First-principles data

r²SCAN+rVV10 and r²SCAN gives ordered ZnTe0.25Se0.75 in R3m (remark: signs depend on the cell's orientation) a piezoelectric stress coefficient (e15) of 0.00 C/m², a piezoelectric stress coefficient (e22) of -0.01 C/m², a piezoelectric stress coefficient (e31) of 0.03 C/m² and a piezoelectric stress coefficient (e33) of 0.05 C/m².
r²SCAN+rVV10 and r²SCAN gives ZnIn4P4S in R3m (remark: signs depend on the cell's orientation) a piezoelectric stress coefficient (e15) of -0.01 C/m², a piezoelectric stress coefficient (e22) of 0.02 C/m², a piezoelectric stress coefficient (e31) of 0.02 C/m² and a piezoelectric stress coefficient (e33) of 0.09 C/m².
r²SCAN+U and HSE06 gives Cu3CoF8 in P1 (remark: signs depend on the cell's orientation) a piezoelectric stress coefficient (e31) of 0.12 C/m², a piezoelectric stress coefficient (e32) of 0.01 C/m², a piezoelectric stress coefficient (e33) of -0.24 C/m², a piezoelectric stress coefficient (e34) of -0.04 C/m², a piezoelectric stress coefficient (e35) of 0.00 C/m² and a piezoelectric stress coefficient (e36) of -0.01 C/m².
r2SCAN predicts that Ba2Si3O8 in P21 (remark: signs depend on the cell's orientation) has a piezoelectric stress coefficient (e34) of -0.03 C/m² and a piezoelectric stress coefficient (e36) of 0.00 C/m².
r2SCAN gives alpha-quartz BeF2 (remark: signs depend on the cell's orientation) a piezoelectric stress coefficient (e11) of 0.08 C/m² and a piezoelectric stress coefficient (e14) of -0.02 C/m².
r²SCAN+U and HSE06 gives MnSc2SnO6 in R3 (remark: signs depend on the cell's orientation) a piezoelectric stress coefficient (e11) of -0.09 C/m², a piezoelectric stress coefficient (e14) of 0.14 C/m², a piezoelectric stress coefficient (e15) of 0.10 C/m², a piezoelectric stress coefficient (e22) of 0.04 C/m², a piezoelectric stress coefficient (e31) of -0.26 C/m² and a piezoelectric stress coefficient (e33) of -0.03 C/m².